vdW-DF2 gives BaGa4Se7 [Pc] a unit-cell volume of 716.6 Å³ and a number of formula units Z of 2.

r2SCAN meta-GGA predicts that TaVCr [Imma, #74] has a volume of the conventional unit cell (Z = 4) of 171.4 Å³.

BLYP gives MgZn₃O₄ [P3m1, #156] a volume of the conventional unit cell of 101.6 Å³ and a number of formula units Z of 1.

r²SCAN+rVV10 predicts that Cs₂NaCdBiTe [Pmc2₁, #26] has a cell volume V (12 atoms) of 450.1 Å³.

r²SCAN+rVV10 gives C₁₄H₁₄N₂ [P-1, #2] a volume of the conventional unit cell (Z = 2) of 543.6 Å³.

PET-MAD-S 1.6 (machine-learned potential) predicts that Cu₃Ni [I4/mmm, #139] has a cell volume V of 89.25 Å³ and a number of atoms in the cell of 8.

MACE-MPA-0 (machine-learned potential) predicts that Ba₂GaTaO₆ [Fm-3m, #225] has a volume of the unit cell (40 atoms) of 542.5 Å³.

B3LYP gives calcite-type vanadium borate a conventional cell volume (hexagonal axes) of 274.8 Å³ and a number of atoms in the cell of 30.

DFT (PBE) gives tantalum(V) oxide [Cmmm, #65] a unit cell volume of 197.8 Å³ and a number of formula units Z of 2.

DFT (PBE) predicts that YSc₂InN₄ [P4mm, #99] has a unit cell volume (Z = 1) of 102.5 Å³.

r2SCAN meta-GGA predicts that V₅CrPd₂ [P-4m2, #115] (remark: doubtful) has a cell volume V (8 atoms) of 110.2 Å³.

DFT-LDA gives vanadia [I4/mmm, #139] a volume of the unit cell (Z = 2) of 208.0 Å³ and a volume per atom of 14.86 Å³.

r²SCAN+rVV10 predicts that SrSiOSe₂ [P2₁2₁2₁, #19] has a unit cell volume (20 atoms) of 459.4 Å³.

r²SCAN+rVV10 gives Pb₂NbZrO₆ [Fm-3m, #225] a volume of the unit cell (Z = 4) of 550.9 Å³.

mBEEF gives MgZnSe₂ [P-4m2, #115] a cell volume V (4 atoms) of 99.08 Å³.

DFT (PBEsol) gives zinc(II) sulfide [P3m1, #156] a conventional cell volume (28 atoms) of 538.6 Å³.

r2SCAN meta-GGA predicts that NaPt₂Se₃ [R-3m, #166] has a unit-cell volume (hexagonal axes, 36 atoms) of 833.1 Å³.

DFT (PBEsol) gives Ba₂HfS₄ [I4/mmm, #139] a volume of the conventional unit cell (Z = 2) of 372.1 Å³ and a volume per atom of 26.58 Å³.

r2SCAN meta-GGA predicts that ScNbNi₁₄ [P4/mmm, #123] has a unit cell volume of 182.1 Å³ and a number of formula units Z of 1.

PET-OMAD-S (machine-learned potential) predicts that CsKPdBr₄ [Pmmm, #47] has a cell volume (7 atoms) of 258.8 Å³ and a volume per atom of 36.97 Å³.

HISS predicts that Zr₃C₂N [I4/mmm, #139] has a volume of the unit cell (Z = 2) of 150.1 Å³.

r2SCAN meta-GGA gives Mn3WO6 [R3] a unit cell volume (hexagonal axes, Z = 3) of 339.0 Å³.

HSE06 hybrid DFT predicts that Sr2Ca2Mg2AsP3 [Cm] has a unit cell volume of 505.2 Å³ and a number of formula units Z of 2.

r2SCAN meta-GGA gives NbV₂Ga [P4/mmm, #123] a unit-cell volume of 61.24 Å³ and a number of atoms in the cell of 4.

r²SCAN+rVV10 predicts that Sr₁₁GaSb₉ [Iba2, #45] has a volume of the unit cell of 2835 Å³ and a number of formula units Z of 4.

HSE06 hybrid DFT predicts that Ba₂AuCuAs₂ [Amm2, #38] has a unit cell volume of 318.6 Å³ and a number of atoms in the cell of 12.

HISS gives TiNbSb [P4/nmm, #129] a conventional cell volume of 108.8 Å³ and a number of formula units Z of 2.

r2SCAN meta-GGA predicts that Cs2AlF5 [P4/mmm] has a unit cell volume (8 atoms) of 166.7 Å³.

DFT (PBEsol) gives WPd6Zn [P4/mmm] a conventional cell volume (8 atoms) of 115.3 Å³ and a volume per atom of 14.42 Å³.

r²SCAN+U predicts that Na₄Fe₅Ge₄Si₃O₂₄ [P1, #1] has a unit cell volume (40 atoms) of 457.6 Å³.

r2SCAN meta-GGA gives Ag4NiIn3 [P2/m] a unit cell volume of 147.8 Å³ and a number of formula units Z of 1.

DFT (PBEsol) predicts that Zr2TiCN2 [P3m1] has a volume of the unit cell of 67.67 Å³ and a number of formula units Z of 1.